We ran DFT (r2SCAN) on the S–V antisite pair in trivanadium tetrasulfide (C2/m, No. 12) (charge: 0) (remark: ends as another defect, in which an exchanged atom lies far from the site that it was given) and found that its formation energy of a close antisite pair is 6.86 eV.
We ran optB86b-vdW on Ti2SbP (P63/mmc, No. 194) and found that its formation energy per atom is -1.0 eV/atom.
We ran DFT (r2SCAN) on NbGaF6 (P312, No. 149) and found that its hole eff. mass (ab plane) is 2.5 m_e and its hole effective mass along c is 1.2 m_e.
We ran DFT (r2SCAN) on Bi3NbO7 (P-1) and found that its second-order elastic constant C24 is 5.9 GPa, its second-order elastic constant C25 is -6.2 GPa, its second-order elastic constant C26 is -10.4 GPa, its second-order elastic constant C34 is 28.3 GPa, its second-order elastic constant C35 is 3.9 GPa and its second-order elastic constant C36 is -13.7 GPa.